Crystal & Symmetry & Method & Result \\
\hline
tetragonal Pd-Pt-In compound Pd$_2$Pt$_9$In & P4/mmm & r2SCAN & 4d-projected local density of states at the Fermi level per eV per palladium atom 1.62; 5d-projected local density of states at the Fermi level per eV per platinum atom 1.35; 5s-projected local density of states at the Fermi level per eV per indium atom 0.082; 5p-projected local density of states at the Fermi level per eV per indium atom 0.10 \\
tetragonal Cu$_4$CrSe$_4$ (copper chromium selenide) & I$\bar{4}$2m & r2SCAN & 3d-projected local density of states at the Fermi level per eV per copper atom 0.15; 3d-projected local density of states at the Fermi level per eV per chromium atom 1.05; 4p-projected local density of states at the Fermi level per eV per selenium atom 0.24 \\